Simulation summary

Formula, Symmetry, Functional, Result, measured
FrCr₅Se₈, #12, r2SCAN, energy above the convex hull 0.0 meV/atom; mass density 5.84 g/cm3; formation energy with SOC -0.952 eV per atom, -
hexagonal barium aluminate, #173, r2SCAN, energy above the convex hull 0.0 meV/atom; cohesive energy (E_coh) 6.27 eV per atom; mass density 4.07 g/cm3, -
Ba3Yb2O5Cl2, I4/mmm, r2SCAN, energy above the convex hull 0.0 meV/atom; cohesive energy (E_coh) 5.42 eV per atom; mass density 6.39 g/cm3; formation energy with SOC -3.195 eV per atom, -
CsSrCdF₆, #74, r2SCAN, energy above the convex hull 67 meV/atom; cohesive energy (E_coh) 3.85 eV per atom; mass density 4.36 g/cm3, -
Sr₂SnSe₅, #18, r2SCAN+rVV10, energy above the convex hull 0.0 meV/atom; cohesive energy (E_coh) 4.00 eV per atom; mass density 5.30 g/cm3; formation energy with SOC -1.392 eV per atom, "density 5.34 g/cm³ (orthorhombic, 200 K, calculated from X-ray cell)"
Y₆ReO₁₂, #148, r2SCAN, energy above the convex hull 0.0 meV/atom; cohesive energy (E_coh) 6.96 eV per atom; mass density 5.91 g/cm3; formation energy with SOC -3.464 eV per atom, -
Ca4NBr5, C2/m, r2SCAN+rVV10, energy above the convex hull 37 meV/atom; cohesive energy (E_coh) 4.12 eV per atom; mass density 3.63 g/cm3, -
TlPaOS₂, #123, r2SCAN, energy above the convex hull 0.0 meV/atom; cohesive energy (E_coh) 5.45 eV per atom; mass density 7.12 g/cm3; formation energy with SOC -1.988 eV per atom, -